DFT results

## amorphous Si46N31C23 at 2.801 g/cm³
r²SCAN with HSE06's shift results
remark: a learned potential made the glass; this method failed a lab check: refractive index
refractive index (633 nm): 2.436

## B4PAs2Sb(010) slab (Cm), 6.8-Å-thick slab
HISS+SOC results
computed minimum direct energy gap: 1.891 eV

## Ca2CrVO7 (Cm)
HSE06 results
clamped-ion dielectric permittivity ε(∞): 3.44
refraction index: 1.85
birefringence: 0.082
sub-bandgap reflectance: 0.090
αe: 17.2 Å³ per formula unit

## In2Te5(I) (Cc)
HSE06 results
computed electronic band gap: 1.33 eV